YMnAl5 (space group P4/mmm) | r²SCAN | volume of the conventional unit cell 127.2 Å³ | number of formula units Z 1 | volume per atom 18.17 Å³
SnMoS3Se (space group C2/m) | rev-vdW-DF2 | unit cell volume 508.5 Å³ | number of atoms in the cell 24
HfGeSiN4 (space group Pm) | MACE-MPA-0 (machine-learned potential) | volume of the conventional unit cell 185.5 Å³ | number of formula units Z 2
GaAlN2 (space group R3m) | r²SCAN | volume of the unit cell (hexagonal axes) 261.6 Å³ | number of formula units Z 6 | volume per atom 10.90 Å³